monoclinic PbGe3Se2Te2 [#8] | PET-OMat-S (machine-learned potential) | lowest zone-centre optic mode frequency (negative when imaginary) 44.19 cm-1
tetragonal NaLaNb4O12 [#139] | r2SCAN meta-GGA | energy above hull (E_hull) 35 meV/atom | cohesive energy 6.61 eV atom⁻¹ | density 4.93 g/cc
orthorhombic YRhAl3 [#62] | r2SCAN meta-GGA | CIELAB lightness 72 | redness (a*) 8 | b* coordinate in CIELAB colour space 4 | chroma C* 9
lithium phosphide (0001) with a LiTl(111) overlayer | r2SCAN+rVV10 (remark: this method failed a lab check: work of separation) | work of separation 0.74 J/m^2
scandium(0001) coating on β-YF3-structured yttrium fluoride (010) | r2SCAN+rVV10 with HSE06 band edges | n-type Schottky barrier height 2.70 eV
tetragonal FePtPdNi5 [#123] | EAM (force field) | lowest zone-centre optic mode frequency (negative when imaginary) 94.27 cm-1
tetragonal Ba3Hf2O7 [#139], Ba-site La, site 4e at 0 0 0.19 | r2SCAN with HSE06 band edges (remark: further charges may be stable) | number of unpaired electrons in the +1 charge state 0.00 | number of unpaired electrons in the 0 charge state 1
RbTmO2(10-14) with a copper(110) overlayer, fit 2 | r2SCAN+rVV10 | shortest nearest-neighbour distance across the interface 1.98 Å | interface dipole Δ 3.16 eV
tetragonal Ca2AgZn3Sn4 [#115] | r2SCAN meta-GGA | V/N 24 A^3/atom
rhombohedral Ti2NbCN2 [#160] | r2SCAN meta-GGA | density 6.29 g/cc | formation energy with respect to competing phases 35 meV/atom | cohesive energy 6.97 eV atom⁻¹ | DOS at EF 0.30 per eV per atom
trigonal Ba3NiRu2O9 [#164] | r2SCAN+U | magnetic moment 0.0 μB per atom
tetragonal MnCoAl [#129] | DFT (PBEsol) | lowest zone-centre optic mode frequency (negative when imaginary) 153.6 cm-1
hexagonal Zr3NbC2N2 [#187], neutral vacancy on the Zr sublattice (next to 3 C and 3 N), 32-atom cell, from the pure elements | r2SCAN-L (remark: doubtful: it includes the strain energy of another functional's geometry) | formation energy 5.2 eV
indium oxide (100) contacted by δ-NbN(100) | r2SCAN+rVV10 with HSE06 band edges (remark: this method failed a lab check: a barrier's change between two metals on one substrate) | p-type Schottky barrier height 2.87 eV
tetragonal BaLa2ZnO5 [#140], vacancy on the Ba sublattice, in the growth that favours it most | r2SCAN with HSE06 band edges (remark: further charges may be stable) | E_form (EF at midgap) 0.29 eV
cubic Cs2InVBr6 [#225] | r2SCAN+U+rVV10 | Bader volume averaged over Cs sites 40.9 Å3 | Bader volume averaged over In sites 25.2 Å3 | Bader volume averaged over V sites 10.4 Å3 | Bader volume averaged over Br sites 38.4 Å3
tetragonal CrMn2GeN [#115] | r2SCAN meta-GGA | calculated energy gap 0.0 eV
amorphous 83.7ZrO2–16.3Ta2O5 (mol%) | r2SCAN+rVV10 (remark: a learned potential made the glass) | Cahill-Watson-Pohl minimum thermal conductivity at T = 300 K 0.96 W/(m·K) | κ_min (Cahill-Pohl, high-T limit) 1.1 W/(m·K) | compressional wave velocity 5.30 km s⁻¹ | shear-wave velocity VS 2.68 km s⁻¹
GdTi0.25Sc0.75O3 [Pnma], random alloy | HSE06 hybrid DFT | calculated energy gap 2.5 eV
AgCuSbS4 [Imma] | r2SCAN meta-GGA | modulus of rigidity 21.9 GPa | modulus of elasticity 59.2 GPa | Poisson's coefficient ν 0.35 | density 4.82 g/cc | bulk modulus under hydrostatic loading 64.5 GPa | AU 1.4
cubic LiCa4B3N6 [#229] | r2SCAN + spin-orbit coupling | valence-band spin-orbit splitting ΔSO 0.013 eV | spin splitting ΔEVB 0.00 meV | linear-in-k valence-band spin-splitting parameter 0.00 eV Å | spin-splitting energy ΔE (CB) 0.00 meV | linear spin-splitting coefficient of the conduction band 0.00 eV Å
Ra2CuO3 [Immm] | r2SCAN shifted to the HSE06 gap | long-wavelength refractive index 2.29 | high-frequency dielectric constant ε∞ 5.24 | optical constant n at 589 nm 2.58 | birefringence Δn at long wavelengths 0.800 | birefringence value (Δn) at λ = 589 nm 1.378 | optical absorption edge at 1 μm⁻¹ (direct transitions only) 2.92 eV
monoclinic C3H12BiCl3N6S3 [#9] | r2SCAN meta-GGA | r2SCAN-calculated gap in the absence of spin-orbit effects 3.43 eV
La6Sb2PSe3 [C2/m] | r2SCAN+rVV10 | Vzz at the Sb nucleus 1.41 ×10²¹ V/m² | EFG asymmetry parameter η at the Sb site 0.13 | absolute value of eQV_zz/h at the antimony nucleus 18.6 MHz | highest NQR transition frequency for Sb 5.55 MHz | Vzz at the P nucleus 0.55 ×10²¹ V/m² | EFG asymmetry parameter η at the P site 0.59
orthorhombic AcSnH [#63] | r2SCAN meta-GGA | absorption cross section per unit volume of a small sphere in water from 400 to 700 nm 12 μm²/μm³ | absorption cross section per unit volume of a small sphere in water from 700 to 1350 nm 5.5 μm²/μm³
orthorhombic CoPd3O6 [#65] | r2SCAN+U | calculated Eg (direct) 0.47 eV
monoclinic La8Ga2Sn [#12] | r2SCAN meta-GGA | Vzz at the Ga nucleus 1.92 ×10²¹ V/m² | EFG asymmetry parameter η at the Ga site 0.66 | absolute value of eQV_zz/h at the gallium nucleus 7.92 MHz | highest NQR transition frequency for Ga 4.24 MHz | Vzz at the Sn nucleus -3.80 ×10²¹ V/m² | EFG asymmetry parameter η at the Sn site 0.82
amorphous Ge21Si16Te63 | r2SCAN+D3 (remark: a learned potential made the glass) | per-atom formation energy 0.045 eV atom⁻¹
monoclinic Cs2RbAs2 [#15] | r2SCAN+rVV10 | ΔHf -0.5 eV atom⁻¹
orthorhombic Zr3SiO [#63] | DFT (PBEsol) | K0 168 GPa
C2H10As2N2O4 [C2/c], H vacancy, site 8f at 0.15 0.19 0.95 | DD-RSH-CAM (remark: further charges may be stable) | (-1/+1) transition level above the valence band 2.32 eV | (-1/+1) transition level below the conduction band 4.30 eV
triclinic Ag3SbF12 [#2], (001) surface plane, terminated by a half layer of F over F and F, from the bulk band edges | r2SCAN meta-GGA | E_vac − E_CBM 7.7 eV